First-principles data

Within PET-OMAD-S (machine-learned potential), trigonal Pb₇Ge₉ in P3m1, #156 is found to have a modulus of rigidity (Hill average) of 14.45 GPa, a VRH-averaged elastic modulus E of 38.81 GPa, an elastic stiffness c11 of 59.61 GPa, an elastic stiffness c12 of 33.72 GPa, an elastic stiffness c13 of 27.38 GPa and an elastic stiffness c33 of 76.03 GPa.
Within MACE-MPA-0 (machine-learned potential), tetragonal Hf₂Cu₂Ga in P4/mbm, #127 is found to have a modulus of rigidity (Hill average) of 42.32 GPa, a VRH-averaged elastic modulus E of 113.0 GPa, an elastic stiffness c11 of 171.9 GPa, an elastic stiffness c12 of 67.37 GPa, an elastic stiffness c13 of 101.9 GPa and an elastic stiffness c33 of 142.2 GPa.
Within PBEsol, tetragonal Sr₂GaO₄ in I4/mmm, #139 is found to have a modulus of rigidity (Hill average) of 41.96 GPa, a VRH-averaged elastic modulus E of 112.2 GPa, an elastic stiffness c11 of 186.6 GPa, an elastic stiffness c12 of 50.45 GPa, an elastic stiffness c13 of 89.31 GPa and an elastic stiffness c33 of 211.3 GPa.
Within r2SCAN, CuAu-type CuGaSe₂ is found to have a modulus of rigidity (Hill average) of 32.16 GPa, a VRH-averaged elastic modulus E of 83.75 GPa, an elastic stiffness c11 of 123.5 GPa, an elastic stiffness c12 of 31.80 GPa and an elastic stiffness c13 of 56.65 GPa.
Within PBEsol, rhombohedral CsYSeTe in R3m, #160 is found to have a modulus of rigidity (Hill average) of 18.03 GPa, a VRH-averaged elastic modulus E of 45.72 GPa, an elastic stiffness c11 of 55.43 GPa, an elastic stiffness c12 of 20.63 GPa and an elastic stiffness c13 of 19.02 GPa.
trigonal SrLaPt₂Zn₂ in P3̄m1, #164 was studied in PET-OMat-S (machine-learned potential), where its modulus of rigidity (Hill average) equals 15.66 GPa, its VRH-averaged elastic modulus E equals 43.16 GPa, its elastic stiffness c11 equals 102.0 GPa, its elastic stiffness c12 equals 78.36 GPa, its elastic stiffness c13 equals 43.99 GPa and its elastic stiffness c33 equals 53.76 GPa.
Within SevenNet-l3i5 (machine-learned potential), Co3PtPdNi7 in Pmmm is found to have a modulus of rigidity (Hill average) of 84.59 GPa, a VRH-averaged elastic modulus E of 224.4 GPa, a ν (Hill average) of 0.326, a polycrystalline longitudinal sound velocity of 5.602 km s⁻¹, a speed of sound (shear waves, polycrystal) of 2.844 km s⁻¹ and a Debye temperature from elastic constants of 417.2 K.
cubic TiCu₅ in F4̄3m, #216 was studied in PET-OMAD-S (machine-learned potential), where its modulus of rigidity (Hill average) equals 74.60 GPa, its VRH-averaged elastic modulus E equals 192.2 GPa, its elastic stiffness c11 equals 230.3 GPa, its elastic stiffness c12 equals 112.0 GPa, its elastic stiffness c44 equals 87.08 GPa and its ν (Hill average) equals 0.288.
CaZnOTe in P63mc (on the lattice of SrZnOTe) was studied in PBEsol, where its modulus of rigidity (Hill average) equals 16.62 GPa, its VRH-averaged elastic modulus E equals 42.25 GPa, its elastic stiffness c11 equals 74.41 GPa, its elastic stiffness c12 equals 29.09 GPa and its elastic stiffness c13 equals 9.20 GPa.
Within PBEsol, Hg3SSeTe in Imm2 is found to have a modulus of rigidity (Hill average) of 13.55 GPa, a VRH-averaged elastic modulus E of 37.30 GPa, a ν (Hill average) of 0.376, a polycrystalline longitudinal sound velocity of 2.938 km s⁻¹, a speed of sound (shear waves, polycrystal) of 1.309 km s⁻¹ and a Debye temperature from elastic constants of 142.5 K.
monoclinic Rb₂K₂AuICl₂ in P2/m, #10 was studied in MACE-MPA-0 (machine-learned potential), where its modulus of rigidity (Hill average) equals 6.58 GPa, its VRH-averaged elastic modulus E equals 17.02 GPa, its maximum zone-centre phonon frequency ω_max of the modelled cell equals 129.0 cm^-1, its energy of mixing ΔE_mix (reference states: Rb₄AuICl₂ and K₄AuICl₂, both in space group P2/m) equals 7.912 meV per atom, its ν (Hill average) equals 0.293 and its polycrystalline longitudinal sound velocity equals 2.586 km s⁻¹.
Y3ScC2 in R-3m was studied in PET-MAD-S 1.6 (machine-learned potential), where its modulus of rigidity (Hill average) equals 33.94 GPa, its VRH-averaged elastic modulus E equals 83.26 GPa, its elastic stiffness c11 equals 128.6 GPa, its elastic stiffness c12 equals 34.99 GPa, its elastic stiffness c13 equals 11.89 GPa and its elastic stiffness c33 equals 93.46 GPa.
Within SevenNet-0 (machine-learned potential), tetragonal Na₂HgSnSe₄ in I4̄, #82 is found to have a modulus of rigidity (Hill average) of 6.33 GPa, a VRH-averaged elastic modulus E of 17.50 GPa, an elastic stiffness c11 of 36.96 GPa, an elastic stiffness c12 of 21.96 GPa, an elastic stiffness c13 of 22.07 GPa and an elastic stiffness c33 of 24.20 GPa.
Within PET-OMat-S (machine-learned potential), tetragonal HfMn₂As₂ in I4/mmm, #139 is found to have a modulus of rigidity (Hill average) of 56.78 GPa, a VRH-averaged elastic modulus E of 153.4 GPa, an elastic stiffness c11 of 263.7 GPa, an elastic stiffness c12 of 110.7 GPa, an elastic stiffness c13 of 126.4 GPa and an elastic stiffness c33 of 294.9 GPa.
monoclinic Cu₂CoIrS₄ in Pm, #6 was studied in PBEsol, where its modulus of rigidity (Hill average) equals 31.64 GPa, its VRH-averaged elastic modulus E equals 87.21 GPa, its maximum zone-centre phonon frequency ω_max of the modelled cell equals 443.7 cm^-1, its energy of mixing ΔE_mix (reference states: CuIrS₂ and CuCoS₂, both in space group P21/m) equals 12.89 meV per atom, its ν (Hill average) equals 0.378 and its polycrystalline longitudinal sound velocity equals 5.067 km s⁻¹.
tetragonal CoNiAl in I4mm, #107 was studied in MACE-MPA-0 (machine-learned potential), where its modulus of rigidity (Hill average) equals 66.93 GPa, its VRH-averaged elastic modulus E equals 176.2 GPa, its elastic stiffness c11 equals 229.7 GPa, its elastic stiffness c12 equals 109.3 GPa, its elastic stiffness c13 equals 148.1 GPa and its elastic stiffness c33 equals 170.2 GPa.
trigonal Ba₂AgAu in P3m1, #156 was studied in PBEsol, where its modulus of rigidity (Hill average) equals 5.19 GPa, its VRH-averaged elastic modulus E equals 13.99 GPa, its elastic stiffness c11 equals 23.91 GPa, its elastic stiffness c12 equals 11.66 GPa, its elastic stiffness c13 equals 10.38 GPa and its elastic stiffness c33 equals 24.10 GPa.
Within PET-MAD-S 1.6 (machine-learned potential), tetragonal BeZnS₂ in I4̄2d, #122 is found to have a modulus of rigidity (Hill average) of 48.28 GPa, a VRH-averaged elastic modulus E of 121.3 GPa, an elastic stiffness c11 of 126.6 GPa, an elastic stiffness c12 of 62.70 GPa, an elastic stiffness c13 of 61.63 GPa and an elastic stiffness c33 of 120.2 GPa.
Within PBEsol, cubic SnS₂ in Fd3̄m, #227 is found to have a modulus of rigidity (Hill average) of 27.13 GPa, a VRH-averaged elastic modulus E of 66.75 GPa, an elastic stiffness c11 of 66.34 GPa, an elastic stiffness c12 of 28.71 GPa and an elastic stiffness c44 of 34.67 GPa.
monoclinic AuAsO₄ in C2/c, #15 was studied in PET-OMAD-S (machine-learned potential) (remark: doubtful: it relaxed to a cell whose proportions differ from the given one's by over 8%), where its modulus of rigidity (Hill average) equals 12.37 GPa, its VRH-averaged elastic modulus E equals 32.04 GPa, its ν (Hill average) equals 0.295, its polycrystalline longitudinal sound velocity equals 2.704 km s⁻¹, its speed of sound (shear waves, polycrystal) equals 1.457 km s⁻¹ and its Debye temperature from elastic constants equals 192.3 K.
Cd2HgS2Te in P3m1 was studied in PBEsol, where its modulus of rigidity (Hill average) equals 14.92 GPa, its VRH-averaged elastic modulus E equals 40.82 GPa, its elastic stiffness c11 equals 76.27 GPa, its elastic stiffness c12 equals 40.93 GPa, its elastic stiffness c13 equals 36.39 GPa and its elastic stiffness c33 equals 84.77 GPa.
monoclinic YCuSn₂S₄ in P2/m, #10 was studied in SevenNet-l3i5 (machine-learned potential), where its modulus of rigidity (Hill average) equals 18.13 GPa, its VRH-averaged elastic modulus E equals 48.03 GPa, its ν (Hill average) equals 0.324, its polycrystalline longitudinal sound velocity equals 3.820 km s⁻¹, its speed of sound (shear waves, polycrystal) equals 1.948 km s⁻¹ and its Debye temperature from elastic constants equals 230.2 K.
Within PET-MAD-S 1.6 (machine-learned potential), MgHf2C in R-3m is found to have a modulus of rigidity (Hill average) of 59.44 GPa, a VRH-averaged elastic modulus E of 145.9 GPa, an elastic stiffness c11 of 225.0 GPa, an elastic stiffness c12 of 25.20 GPa, an elastic stiffness c13 of 38.26 GPa and an elastic stiffness c33 of 156.1 GPa.
triclinic GaSeS in P1, #1 was studied in r2SCAN, where its modulus of rigidity (Hill average) equals 15.81 GPa, its VRH-averaged elastic modulus E equals 39.03 GPa, its ν (Hill average) equals 0.234, its polycrystalline longitudinal sound velocity equals 3.331 km s⁻¹ and its speed of sound (shear waves, polycrystal) equals 1.963 km s⁻¹.